r2SCAN run on non-crystalline iron-zirconium-boron (80 at.% Fe, 5 at.% Zr and 15 at.% B) (remark: a learned potential made the glass; this method failed its lab check) finished: lattice thermal conductivity at 300 K = 0.87 W m⁻¹ K⁻¹
r2SCAN run on non-crystalline iron-aluminum-boron (64 at.% Fe, 17 at.% Al and 19 at.% B) (remark: a learned potential made the glass; this method failed its lab check) finished: lattice thermal conductivity at 300 K = 0.87 W m⁻¹ K⁻¹